CaTiS3 (Pnma) by r²SCAN + SOC (remark: The undoped crystal's own electrons and holes change the coefficient by 10 μV/K or more up to 10¹⁸ per cm³ at 600 K and up to 10¹⁹ at 900 K, and the second set's often at heavier doping and lower temperature too. Those values, of which some even have their sign reversed, hang on the gap, and on giving electrons and holes the same relaxation time. r2SCAN usually makes a gap too narrow. HSE06 gives these bands a gap of 1.00 eV) -> undoped a-axis Seebeck coefficient at 300 K -127 μV K⁻¹, undoped a-axis Seebeck coefficient at 600 K -142 μV K⁻¹, undoped a-axis Seebeck coefficient at 900 K -136 μV K⁻¹, intrinsic b-axis thermopower at 300 K 45 μV K⁻¹, intrinsic b-axis thermopower at 600 K -36 μV K⁻¹, intrinsic b-axis thermopower at 900 K -71 μV K⁻¹
chlorothionite K2Cu(SO4)Cl2 by r²SCAN+U -> Js 0.061 T